Compound; Symmetry; Functional; Result
KTl2Ni2F7; I4/mmm; r2SCAN+U; "electron effective mass for density of states calculations 2.7 m_e; effective density of states at the conduction band edge at 300 K 1.1e+20 cm⁻³; energy offset of the next same-spin conduction band 0.00 eV; hole effective mass 2.0 m_e; density of states effective mass of holes 5.9 m_e; effective DOS Nv (T = 300 K) 3.6e+20 cm⁻³"
NaPuVCl6; P-31c; r2SCAN+U+rVV10; "electron effective mass for density of states calculations 17 m_e; effective density of states at the conduction band edge at 300 K 1.7e+21 cm⁻³; energy offset of the next same-spin conduction band 0.02 eV; absolute energy difference between the majority- and minority-spin conduction band edges 0.09 eV; density of states effective mass of holes 14 m_e; effective DOS Nv (T = 300 K) 1.3e+21 cm⁻³"